DFT results

crystal & symmetry & functional & result \\
\hline
YGe3 & Cmcm & HSE06 & volume 20.5 Å³/atom \\
Li5VO(PO4)2 & Ibam & r2SCAN+U & gap slope with pressure -12.9 meV/GPa; calculated gap slope with log volume 1.15 eV; calculated least direct gap slope with log volume 1.17 eV; log moment slope with log volume 0.06; hydrostatic bulk modulus 88.9 GPa \\